DFT results

compound, space group, theory, unit cell volume [Å³], number of atoms in the cell
As1 H1 Li2 Sr1, No. 63, r²SCAN, 344.6, 20